crystal & symmetry & functional & highest polar LO phonon frequency [cm⁻¹] \\
\hline
Ag$_2$FeAlO$_4$ & P$\bar{3}$m1 & r²SCAN+U and PBEsol+U & 768 \\
Rb$_2$CoS$_2$ & Ibam & r²SCAN+rVV10 and HSE06 & 331 \\
CaNiPd$_3$O$_8$ & R$\bar{3}$m & r²SCAN+U and HSE06 & 647 \\
Fe$_5$O$_4$F$_8$ & Cmmm & r²SCAN+U and HSE06 & 749 \\
HoGaO3 & Pnma & DFT (r2SCAN) & 662 \\
potassium silver carbonate (KAgCO$_3$) & Ibca & DFT (r2SCAN) & 1559 \\
Nb2Ir2GaSb & I-42d & DFT (r2SCAN) & 263 \\
α-Sr2VO4 & I4/mmm & PBEsol+U & 701 \\
nickel stannate (NiSnO$_3$) & R$\bar{3}$ & r²SCAN+U and HSE06 & 665 \\
SrLaMgTaO$_6$ & Pc & DFT (r2SCAN) & 784 \\
Sr3Mn2NbO9 & P-3m1 & r²SCAN+U and HSE06 & 789 \\
NiRe2O8 & C2/m & r²SCAN+U+rVV10 and HSE06 & 1039 \\
In2AsP & I-42d & r²SCAN and r²SCAN+rVV10 & 334 \\
melilite-type Er$_2$Be$_2$GeO$_7$ & - & DFT (r2SCAN) & 1030 \\
filled skutterudite Fe₄UP₁₂ & - & r²SCAN and PBEsol+U & 454 \\
Mg2B24C & P-4n2 & DFT (r2SCAN) & 1117 \\
InGaSnO$_5$ & P2/m & DFT (r2SCAN) & 766 \\
Na2C3O2 & C2/c & DFT (r2SCAN) & 2070 \\
Ca$_2$GaVO$_6$ & P2$_1$/c & DFT (r2SCAN) & 758 \\
GdRuO$_4$ & P$\bar{1}$ & r²SCAN and HSE06 & 777 \\
Ba$_3$SeS$_2$ & P$\bar{3}$m1 & r²SCAN and r²SCAN+rVV10 & 247 \\
Ag$_2$HfS$_3$ & Cmce & DFT (r2SCAN) & 340 \\
Ca2NiN2 & I4/mmm & r²SCAN and HSE06 & 859 \\
C$_9$H$_{17}$NO$_6$ & P2$_1$ & r²SCAN and r²SCAN+rVV10 & 3607 \\
SrCoN$_3$ & C2/m & r²SCAN and HSE06 & 1953 \\
SrCaAs2 & P-62m & r²SCAN and r²SCAN+rVV10 & 237 \\
La$_2$GaSbO$_7$ & Imma & DFT (r2SCAN) & 687 \\
WMnO₃ & No. 148 & r²SCAN+U and HSE06 & 637 \\
distrontium cuprate (Sr$_2$CuO$_3$) & Immm & PBEsol+U & 574 \\
copper indium diselenide (CuInSe$_2$) & I$\bar{4}$2m & r²SCAN and r²SCAN+rVV10 & 306 \\
Ca$_2$CuFeO$_3$S & P4/nmm & r²SCAN and PBEsol+U & 731 \\
ThSiO4 & P21/c & DFT (r2SCAN) & 1057 \\